Computed values

monoclinic Cu$_{2}$VO$_{3}$(AsO$_{4}$) [Cc], temperature: 300 by r²SCAN+U → four-phonon contribution to the total scattering rate of heat-carrying phonons at 300 K (BTE, r2SCAN+U) 37.7 %, MFP above which phonons contribute half of κ$_{L}$ at 300 K from the Boltzmann transport equation with r²SCAN+U 1.4 nm